When Ir2WV in Cmmm is calculated with r2SCAN, the energy above hull is 38 meV/atom, the cohesive energy is 7.14 eV/atom, the states at Fermi level is 0.73 per eV per atom, the unenhanced Sommerfeld coefficient is 6.84 mJ/(mol K²), the density is 17.94 g/cm³ and the formation energy with spin-orbit coupling is -0.412 eV/atom.
When PtPd2Ta in I-4m2 is calculated with r2SCAN, the energy above hull is 0.0 meV/atom, the cohesive energy is 6.07 eV/atom, the states at Fermi level is 0.32 per eV per atom, the unenhanced Sommerfeld coefficient is 3.00 mJ/(mol K²), the density is 15.98 g/cm³ and the formation energy with spin-orbit coupling is -0.611 eV/atom.
We ran r²SCAN+U on MoWO4 in Cmmm and found that its vibrational entropy (50 K) is 5.4 J/(mol K), its vibrational entropy (100 K) is 22.2 J/(mol K), its vibrational entropy (200 K) is 65.4 J/(mol K), its vibrational entropy (298 K) is 105.0 J/(mol K), its vibrational entropy (600 K) is 193.2 J/(mol K) and its vibrational entropy (1000 K) is 265.2 J/(mol K).
We ran r2SCAN on AlCrGe in P3_212 and found that its energy above hull is 116 meV/atom, its cohesive energy is 3.69 eV/atom, its states at Fermi level is 0.50 per eV per atom, its unenhanced Sommerfeld coefficient is 3.51 mJ/(mol K²) and its density is 5.71 g/cm³.
When Sn6YLa in P4/mmm is calculated with r2SCAN, the energy above hull is 38 meV/atom, the cohesive energy is 3.93 eV/atom, the states at Fermi level is 0.62 per eV per atom, the unenhanced Sommerfeld coefficient is 11.76 mJ/(mol K²), the density is 7.29 g/cm³ and the formation energy with spin-orbit coupling is -0.482 eV/atom.
We ran r²SCAN+rVV10 on Pt3MnSe8 in R-3m and found that its isochoric heat capacity (50 K) is 84 J/(mol K), its isochoric heat capacity (100 K) is 190 J/(mol K), its isochoric heat capacity (200 K) is 263 J/(mol K), its isochoric heat capacity (298 K) is 282 J/(mol K), its isochoric heat capacity (600 K) is 295 J/(mol K) and its isochoric heat capacity (1000 K) is 298 J/(mol K).
We ran r2SCAN on Zr3FeN in Cmcm and found that its energy above hull is 47 meV/atom, its cohesive energy is 6.15 eV/atom, its states at Fermi level is 0.68 per eV per atom, its unenhanced Sommerfeld coefficient is 8.05 mJ/(mol K²) and its density is 6.96 g/cm³.
We ran r2SCAN on TiAl8 in I4/mmm and found that its energy above hull is 95 meV/atom, its cohesive energy is 3.81 eV/atom, its states at Fermi level is 0.60 per eV per atom, its unenhanced Sommerfeld coefficient is 12.69 mJ/(mol K²) and its density is 3.05 g/cm³.
We ran PET-OMAD-S (machine-learned potential) on SrBa2S3 in P-3m1 and found that its lowest optical phonon at the zone centre (negative if imaginary) is 65.17 cm⁻¹, its mean linear thermal expansion coefficient at 300 K is 13.76 10⁻⁶/K, its thermal expansion coefficient across the c axis at 300 K is 12.56 10⁻⁶/K, its thermal expansion coefficient along the c axis at 300 K is 16.15 10⁻⁶/K, its mean Grüneisen parameter at 300 K is 1.456 and its heat capacity at constant pressure at 300 K is 146.34 J/(mol K).
We ran r2SCAN on Au5Sn with Ni on 4 of 20 Au sites (remark: it fails the test of stability) and found that its volume change on forming from the elements is -4.61 %, its heat of formation is -0.0006 eV/atom and its energy above competing phases is 0.0946 eV/atom.
When GaRhSc in Pnma is calculated with PBEsol+DMFT, the electronic heat capacity coefficient γ is 5.178 mJ/(mol K²).
When V3YBa2O8 in Pmmm is calculated with r²SCAN+U, the energy above hull is 38 meV/atom, the states at Fermi level is 0.08 per eV per atom, the unenhanced Sommerfeld coefficient is 2.5 mJ/(mol K²) and the density is 5.86 g/cm³.